First-principles data

Pm-3m HoHg(100) on P4/mbm RbAlF4(001) / r2SCAN+rVV10 / shortest distance across: 3.60 Å / interface dipole: 0.855 eV
rubidium hexachloroplatinate (111) grown on silicon (111) / r2SCAN+rVV10 / shortest distance across: 2.11 Å
AuZn (100) grown on Sb2TeSe2 (0001) / r2SCAN+rVV10 / shortest distance across: 2.67 Å
ruthenium aluminide (110) grown on LaSb5O12 (10-14) / r2SCAN+rVV10 / shortest distance across: 1.74 Å